First-principles data

tetragonal As₃La₂NbRh₄ (P4̄m2) / r²SCAN / states at the Fermi level per eV per atom of its element (La 5d) 0.31 / states at the Fermi level per eV per atom of its element (La 4f) 0.060 / states at the Fermi level per eV per atom of its element (Nb 4d) 0.42 / states at the Fermi level per eV per atom of its element (Rh 4d) 0.34 / states at the Fermi level per eV per atom of its element (As 4s) 0.008 / states at the Fermi level per eV per atom of its element (As 4p) 0.16
Na8As2S (C2/m) / r²SCAN / r2SCAN gap without the coupling 0.71 eV
tetragonal KLiWO₄ (lithium potassium tungstate) (I4̄) / PET-OMAD-S (machine-learned potential) (remark: without LO-TO splitting) / highest zone-center phonon 930 cm-1
orthorhombic Br₂Cl₂In₂Se (Fmmm) / MACE-MPA-0 (machine-learned potential) / volume 34.4 Å³/atom
tetragonal As₂Rh₂Tl (I4/mmm) / GGA-PBEsol / formation energy -0.34 eV/atom
orthorhombic Ge₄Pd₄Sc₂Zr (Immm) / r²SCAN / quadrupole coupling size (Zr) 7.76 MHz / highest NQR line (Zr) 2.13 MHz / field gradient Vzz (Pd) -3.17 ×10²¹ V/m² / field gradient's asymmetry (Pd) 0.32 / quadrupole coupling size (Pd) 50.5 MHz / highest NQR line (Pd) 14.9 MHz
Sr3IrZn (Pmmn) / r²SCAN / absorption of a small sphere in water (400 to 700 nm) 24 μm²/μm³ / absorption of a small sphere in water (700 to 1350 nm) 10 μm²/μm³
Sr2AgCu3Sb4 (P-4m2), neutral Cu vacancy (4-fold site), 30-atom cell / r²SCAN / density of states within about 0.4 eV of the Fermi level 0.348 states/eV per atom
tetragonal Ba₄In₂Se₅Te₂ (P4/mbm), selenium-on-tellurium antisite / r2SCAN+rVV10 with HSE06 band edges (remark: further charges may be stable) / transition level above valence band (+1/0) 0.14 eV / transition level below conduction band (+1/0) 2.52 eV
tetragonal FeNi₅P (P4/mmm) / r²SCAN / shear modulus 97.4 GPa / Young's modulus 253 GPa / Poisson ratio 0.30 / density 8.05 g/cm³ / hydrostatic bulk modulus 208 GPa / universal anisotropy index 0.30
triclinic C₁₆H₄F₁₀N₄ (P1̄) / r2SCAN+rVV10 / bulk modulus 16 GPa
(311)-oriented cubic tin dioxide surface (Pa3̄) / r²SCAN / surface energy 1.55 J/m2
monoclinic Nb₆Rh₂Ta (C2/m) / r²SCAN / states at Fermi level with spin-orbit coupling 0.72 per eV per atom / cohesive energy with spin-orbit coupling 6.47 eV/atom
orthorhombic C₄CrMo₂W (Imm2), ordered, space group Imm2, 67% unlike pairs / SCAN+rVV10 / calculated band gap 0.00 eV
orthorhombic InMg₂N₄Nb (Pmn2₁) / r²SCAN / bulk over shear modulus 2.31 / longitudinal sound speed 6.72 km/s / transverse sound speed 3.52 km/s / mean sound speed 3.94 km/s / Debye temperature 490 K / minimum lattice thermal conductivity 1.3 W/(m K)
trigonal Pb₂Fe(CN)₆ (lead ferrocyanide) (P3̄) / r2SCAN+rVV10 / energy above hull 207 meV/atom / cohesive energy 5.58 eV/atom / density 4.50 g/cm³ / formation energy with spin-orbit coupling 0.210 eV/atom
orthorhombic PtRh₂ (Immm) / r²SCAN / nearest neighbours (Rh–Rh) 2.70 Å / nearest neighbours (Rh–Pt) 2.71 Å
Mo4GeC2Sb (P-6m2) / LAK (remark: doubtful: it includes the strain energy of another functional's geometry) / formation energy 0.06 eV/atom
triclinic C₇H₅NO₅ (P1̄) / mBEEF (remark: doubtful: it includes the strain energy of another functional's geometry) / formation energy -0.46 eV/atom
orthorhombic HgO₃Zn₂ (Fdd2), calculated at 300 K / r²SCAN / lattice thermal conductivity 1.5 W/(m K) / isotopically pure lattice thermal conductivity 1.5 W/(m K) / lattice thermal conductivity in 100 nm grains 1.4 W/(m K) / lattice thermal diffusivity 0.59 mm²/s / isochoric heat capacity 2.58 MJ/(m³ K) / heat capacity weighted anharmonic linewidth percent of frequency 3.2
tetragonal Ga₅Sc₄Sr (P4/mmm) / AM05 (remark: doubtful: it includes the strain energy of another functional's geometry) / formation energy -0.58 eV/atom
triclinic F₄IrO (P1̄) / r²SCAN / largest atomic moment 0.86 μB / magnetisation 0.00 T
Ge-fresnoite (barium titanium germanate) (P4bm) / r²SCAN (remark: has imaginary modes) / most imaginary phonon frequency -52 cm-1 / highest phonon frequency 941 cm-1 / highest longitudinal phonon frequency at gamma 935 cm-1
KLi2LaCl6 (R3) / r2SCAN+rVV10 / band centre from the valence band top (filled shells, Cl 3p) -1.09 eV
Zr2MnIr2CuAl2 (P-4m2) / HSE03 / calculated band gap 0.00 eV
orthorhombic Bi₂O₅Zr (Pnma) / r²SCAN / gap slope with pressure -29.7 meV/GPa / calculated gap slope with log volume 3.01 eV / calculated least direct gap slope with log volume 3.01 eV / hydrostatic bulk modulus 101 GPa
MgMoFe4 (F-43m) / r²SCAN / formation energy 0.18 eV/atom
HfV on amorphous HfO2 / r2SCAN with HSE06 band edges (remark: a learned potential made the glass; doubtful) / hole barrier 4.25 eV
CaYAu2 (P4/mmm) / r²SCAN / resistivity times mean free path along worst axis 10.9 ×10⁻¹⁶ Ω m²
orthorhombic BaCd₂ (Imma), substitutional rubidium on the barium site, 1 out of 8 / vdW-DF3-opt1 (remark: doubtful: it includes the strain energy of another functional's geometry) / substitution energy 0.99 eV
triclinic Al₂Fe₃Ge₃ (P1̄) / r²SCAN / log moment slope with log volume 4.68 / hydrostatic bulk modulus 105 GPa
monoclinic In₂MgS₂Te₂ (C2) / r²SCAN / formation energy -0.81 eV/atom